Computed values

Crystal & Space group & Method & Result \\
\hline
Pt3Pd & P63/mmc & MACE-MPA-0 (machine-learned potential) & unit cell volume 125.5 Å³; number of formula units Z 2 \\
NiBe$_2$ & Fd-3m & r2SCAN & unit cell volume (24 atoms) 199.2 Å³ \\
Cs3RbAuI2Cl & Pm & PBEsol & unit cell volume (8 atoms) 379.1 Å³; volume per atom 47.39 Å³ \\
C10H12N2O4Zn & P2/c & r2SCAN+rVV10 & unit cell volume 504.6 Å³; number of atoms in the cell 58; volume per atom 8.700 Å³ \\
La2Mg2Co & P4/mmm & r2SCAN & unit cell volume (Z = 1) 140.7 Å³ \\
TaAl$_3$ & P4/mmm & HSE06 & unit cell volume 66.57 Å³; number of atoms in the cell 4 \\
Ba$_3$Cu$_2$O$_5$ & Cmcm & r2SCAN & unit cell volume (Z = 4) 674.4 Å³ \\
VNbO4 & Pmma & PBEsol & unit cell volume 210.7 Å³; number of formula units Z 2 \\
CsCl-type MgAu & - & LDA & unit cell volume 33.54 Å³; number of formula units Z 1 \\
LaPtTe & P-6m2 & r2SCAN+rVV10 & unit cell volume (Z = 1) 75.52 Å³; volume per atom 25.17 Å³ \\
Sc$_2$HfTiIr$_4$ & I4/mmm & r2SCAN & unit cell volume 262.6 Å³; number of formula units Z 2 \\
PtS & I4/mmm & HSE06 & unit cell volume 713.0 Å³; number of atoms in the cell 32 \\
CaS$_2$ & P-3m1 & rev-vdW-DF2 & unit cell volume 69.33 Å³; number of atoms in the cell 3; volume per atom 23.11 Å³ \\
Mg$_3$SnSe$_2$Te$_2$ & R3m & PBEsol & unit cell volume (hexagonal axes) 588.4 Å³; number of atoms in the cell 24; volume per atom 24.52 Å³ \\
Hf$_3$NiN & Cmcm & optPBE-vdW & unit cell volume (20 atoms) 314.1 Å³ \\
MgCd$_3$Te$_4$ & I-42m & r2SCAN+rVV10 & unit cell volume 548.5 Å³; number of formula units Z 2 \\
Zn3Te2O & Cmc21 & r2SCAN & unit cell volume 514.4 Å³; number of atoms in the cell 24 \\
TiReSe$_4$ & P-6m2 & PBE+D3(BJ) & unit cell volume 121.5 Å³; number of atoms in the cell 6 \\
LiScTi$_2$O$_6$ & R3 & HSE06 & unit cell volume (hexagonal axes, 30 atoms) 311.7 Å³ \\
La$_2$Co$_3$Ge & R-3m & PBEsol & unit cell volume (hexagonal axes, Z = 3) 292.8 Å³ \\
HfFeNiSi$_2$ & I-4m2 & PBEsol & unit cell volume 131.6 Å³; number of formula units Z 2; volume per atom 13.16 Å³ \\
Ho$_5$O$_5$Br$_3$Cl$_2$ & C2/m & r2SCAN+rVV10 & unit cell volume (60 atoms) 1192 Å³ \\
wurtzite GaN & P63mc & r2SCANh & unit cell volume 45.12 Å³; number of atoms in the cell 4; volume per atom 11.28 Å³ \\
Co$_5$Mo$_3$ & P4/mmm & PET-OMat-S (machine-learned potential) & unit cell volume (8 atoms) 100.5 Å³; volume per atom 12.57 Å³ \\
Cd5HgS2Se4 & P3m1 & Stillinger-Weber (force field) & unit cell volume (12 atoms) 321.3 Å³; volume per atom 26.78 Å³ \\
SiTeS & P2$_1$/c & r2SCAN & unit cell volume (12 atoms) 375.7 Å³; volume per atom 31.31 Å³ \\
Pd$_2$SbPo & P-6m2 & r2SCAN+rVV10 & unit cell volume (Z = 1) 87.44 Å³ \\
MnP-type ZrTe & - & r2SCAN & unit cell volume (Z = 4) 198.3 Å³ \\
Cs$_3$KSe$_6$ & Cm & LDA & unit cell volume (20 atoms) 641.3 Å³ \\
NbTe$_2$Br$_6$ & P-1 & r2SCAN+rVV10 & unit cell volume 586.1 Å³; number of formula units Z 2; volume per atom 32.56 Å³ \\
HoPtAu & P-62m & r2SCAN & unit cell volume (Z = 3) 180.6 Å³ \\
Cd$_2$HgS$_3$ & Imm2 & PBEsol & unit cell volume 298.9 Å³; number of formula units Z 2 \\